{"formula": "BaTbAgS3", "sg": "C2/m", "xc": "r2SCAN+rVV10", "formation energy [eV per atom]": -1.91}
{"formula": "C17H13AgClN3S", "sg": "P-1", "xc": "r2SCAN+rVV10", "formation energy [eV per atom]": 0.01}
{"formula": "MgSi(BO3)2", "sg": "R-3", "xc": "r2SCAN+U", "formation energy [eV per atom]": -2.87}
{"formula": "Mn4FeNi15", "sg": "P4/mmm", "xc": "DFT-r2SCAN", "formation energy [eV per atom]": -0.19}
{"formula": "Cd2AsSe4F", "sg": "Pnnm", "xc": "r2SCAN+rVV10", "formation energy [eV per atom]": -0.67}
{"formula": "HoCuS2", "sg": "Pnma", "xc": "DFT-r2SCAN", "formation energy [eV per atom]": -1.61}
{"formula": "half-Heusler MgCuSb", "sg": "F-43m", "xc": "DFT-r2SCAN", "formation energy [eV per atom]": -0.34}
{"formula": "ZrMoZn", "sg": "R-3m", "xc": "DFT-r2SCAN", "formation energy [eV per atom]": -0.17}
{"formula": "SrNi4Si", "sg": "C2/m", "xc": "DFT-r2SCAN", "formation energy [eV per atom]": -0.31}
{"formula": "ZrTiNbN3", "sg": "Imm2", "xc": "DFT-PBEsol", "formation energy [eV per atom]": -1.66}
{"formula": "ScMgIn", "sg": "P-62m", "xc": "DFT-r2SCAN", "formation energy [eV per atom]": -0.37}
{"formula": "CaCuMn2Tc4O12", "sg": "Immm", "xc": "r2SCAN+U", "formation energy [eV per atom]": -1.90}
{"formula": "AuGaTe2", "sg": "I-42d", "xc": "r2SCAN+SOC", "formation energy [eV per atom]": -0.25}
{"formula": "Ti2SnO6", "sg": "P-31m", "xc": "DFT-HSE06", "formation energy [eV per atom]": -2.64}
{"formula": "Ba3Sr9Al4O16F4", "sg": "P422", "xc": "DFT-r2SCAN", "formation energy [eV per atom]": -3.36}
{"formula": "TaS", "sg": "R-3m", "xc": "r2SCAN+rVV10", "formation energy [eV per atom]": -0.94}
{"formula": "Rb2LaPaSe4", "sg": "P2/m", "xc": "r2SCAN+rVV10", "formation energy [eV per atom]": -1.80}
{"formula": "MgAl2Se4", "sg": "Cccm", "xc": "TPSS", "remark": "doubtful: it includes the strain energy of another functional's geometry", "formation energy [eV per atom]": -0.94}
{"formula": "BaSrNiO4", "sg": "Cmcm", "xc": "DFT-PBEsol", "formation energy [eV per atom]": -2.00}
{"formula": "Y3ZnCu2", "sg": "P4/mmm", "xc": "DFT-PBEsol", "formation energy [eV per atom]": -0.27}
{"formula": "CuGe2O5", "sg": "Pmma", "xc": "DFT-r2SCAN", "formation energy [eV per atom]": -1.49}
{"formula": "MgNb18Ga11", "sg": "C2", "xc": "DFT-r2SCAN", "formation energy [eV per atom]": -0.36}
{"formula": "Rb2MnNp2Te6", "sg": "C2/m", "xc": "r2SCAN+rVV10", "formation energy [eV per atom]": -1.06}
{"formula": "InGaMgS4", "sg": "R3m", "xc": "DFT-PBEsol", "formation energy [eV per atom]": -0.79}
{"formula": "Ni2VGa", "sg": "Fm-3m", "xc": "rev-vdW-DF2", "formation energy [eV per atom]": -0.29}
{"formula": "NbV2Rh", "sg": "P42/mmc", "xc": "DFT-r2SCAN", "formation energy [eV per atom]": -0.27}
{"formula": "NpTe3", "sg": "Cmcm", "xc": "r2SCAN+rVV10", "formation energy [eV per atom]": -0.96}
{"formula": "FeCuSb4", "sg": "P2/m", "xc": "DFT-r2SCAN", "formation energy [eV per atom]": 0.09}
{"formula": "MoWSi4", "sg": "P4/nmm", "xc": "DFT-PBEsol", "formation energy [eV per atom]": -0.53}
{"formula": "VSnS2Se2", "sg": "P-3m1", "xc": "r2SCAN+rVV10", "formation energy [eV per atom]": -0.69}
{"formula": "Ni2Pd5O12", "sg": "P2/m", "xc": "r2SCAN+U", "formation energy [eV per atom]": -0.66}
{"formula": "IrPd4Cu9Ga2", "sg": "Cmmm", "xc": "DFT-r2SCAN", "formation energy [eV per atom]": -0.18}